When a (110)-oriented surface of UMoO6 (P21/c) is calculated with r2SCAN, the VBM depth below vacuum is 8.52 eV.
When P63mc BeO(11-20) on F-43m NdPdBi(110) is calculated with r2SCAN+rVV10, the separation work is 0.660 J/m², the shortest nearest-neighbor distance across the interface is 2.59 Å and the interface dipole is -0.305 eV.